With HSE06, we obtain for BeAs2O6 (space group No. 5) a unit cell volume (Z = 2) of 223.6 Å³ and a volume per atom of 12.42 Å³. Calculations on GeSi2C2Sn (space group No. 44) with PBE yield a unit cell volume of 185.6 Å³ and a number of formula units Z of 2. With SCAN+rVV10, we obtain for Ga2ZnSe4 (space group No. 111) a unit cell volume (Z = 1) of 164.8 Å³. Calculations on Ag2PtPd5 (space group No. 10) with EAM (force field) yield a volume of the conventional unit cell of 121.6 Å³, a number of formula units Z of 1 and a volume per atom of 15.20 Å³. Calculations on Sn6Pd6Ca5 (space group No. 229) with r2SCAN yield a cell volume of 778.3 Å³ and a number of formula units Z of 2. With PBE, we obtain for TiV2Co3Sb3 (space group Imm2) a unit cell volume of 300.2 Å³ and a number of formula units Z of 2. Calculations on Ag5NaAs (space group No. 129) with r2SCAN+rVV10 yield a cell volume of 263.2 Å³ and a number of atoms in the cell of 14. Calculations on K2AgVSe4 (space group Fddd) with r2SCAN yield a volume of the conventional unit cell of 1865 Å³ and a number of atoms in the cell of 64. Calculations on defect stannite In2ZnSe4 (space group No. 121) with PBEsol yield a conventional cell volume of 370.8 Å³ and a number of formula units Z of 2. With r2SCAN, we obtain for TlPd5Se (space group No. 123) a unit cell volume of 118.0 Å³ and a number of atoms in the cell of 7. With MEAM (force field), we obtain for hcp Ir a unit-cell volume of 28.34 Å³ and a number of atoms in the cell of 2. With r2SCAN, we obtain for GaLi (space group No. 221) a unit cell volume (2 atoms) of 29.82 Å³. Calculations on BaGaSiH (space group P3m1) with PET-OMAD-S (machine-learned potential) yield a volume of the conventional unit cell (4 atoms) of 79.99 Å³ and a volume per atom of 20.00 Å³. With LAK, we obtain for Sc4C3 (space group I-43d) a cell volume (Z = 4) of 379.4 Å³ and a volume per atom of 13.55 Å³. Calculations on Al4Te2SeS (space group Cm) with PBEsol yield a cell volume V of 381.2 Å³ and a number of atoms in the cell of 16. With SCAN, we obtain for MgSrO2 (space group No. 129) a cell volume V (8 atoms) of 108.5 Å³.